We ran r2SCAN+U on Ni9Mo2O16 [C2/m, No. 12] (remark: the magnetic order is undecided) and found that its magnetic moment per formula unit is 4.00 μB. When Cr5O8 [F-43m, No. 216] is calculated with r2SCAN, the magnetic moment per formula unit is 8.00 μB. We ran r2SCAN+U on ZnNiF4 [Cmmm] and found that its magnetic moment per formula unit is 0.00 μB. When MgGeF6 (magnesium hexafluorogermanate) [R-3, No. 148] is calculated with r2SCAN, the magnetic moment per formula unit is 0.00 μB. We ran OFR2 on Cr4GeC2As [P-6m2, No. 187] and found that its magnetic moment per formula unit is 3.67 μB. We ran r2SCAN on Zr8Ge3Si12P [Pmm2] and found that its magnetic moment per formula unit is 0.00 μB. When Sc2TiInO6 [R3, No. 146] is calculated with HSE06 (remark: another spin order may be lower), the magnetic moment per formula unit is 1.0 μB. We ran PW91 on LaCrGe3 [P63/mmc] (remark: other calculations of this phase find no net moment) and found that its magnetic moment per formula unit is 1.34 μB. When Cu12Fe17RuO40 [C2/m, No. 12] is calculated with r2SCAN, the magnetic moment per formula unit is 0.00 μB. When ilmenite-type MnNiO3 [R-3] is calculated with PBE (remark: not the ground state; doubtful), the magnetic moment per formula unit is 5.0 μB. When MnCo2Al5 [I4/mmm, No. 139] is calculated with PBEsol (remark: another spin order may be lower), the magnetic moment per formula unit is 1.86 μB. We ran PBE on TiNbO4 [I-4m2, No. 119] and found that its magnetic moment per formula unit is 0.63 μB. We ran r2SCAN on NdNiSn [Pnma, No. 62] (remark: 4f moments left out) and found that its magnetic moment per formula unit is 0.00 μB. When FeV [Pm-3m] is calculated with HLE17 (remark: doubtful), the magnetic moment per formula unit is 0.12 μB. When LiFePb2O6 [R3, No. 146] is calculated with LDA+SOC (remark: another spin order may be lower), the magnetic moment per formula unit is 1.19 μB. When CrFe2CoNi8 [P4/mmm, No. 123] is calculated with revPBE (remark: another spin order may be lower), the magnetic moment per formula unit is 12.40 μB. When Na6MgZr3Si2O8(PO4)4 [P1] is calculated with r2SCAN+rVV10, the magnetic moment per formula unit is 0.00 μB. We ran r2SCAN on SrGe3Si4 [Cm] and found that its magnetic moment per formula unit is 0.00 μB. When YB6 (yttrium hexaboride) [Pm-3m, No. 221] is calculated with r2SCAN, the magnetic moment per formula unit is 0.00 μB. When Ni3Ga4 [P4/mmm, No. 123] is calculated with r2SCAN, the magnetic moment per formula unit is 0.00 μB. We ran r2SCAN on YCuSn [P63mc, No. 186] and found that its magnetic moment per formula unit is 0.00 μB. When full-Heusler MnCo2Al is calculated with HSE12, the magnetic moment per formula unit is 7.55 μB. We ran r2SCAN on CrFeAs [Pnma] and found that its magnetic moment per formula unit is 1.01 μB. We ran r2SCAN+U on GaVO3 [Pna21, No. 33] and found that its magnetic moment per formula unit is 0.00 μB.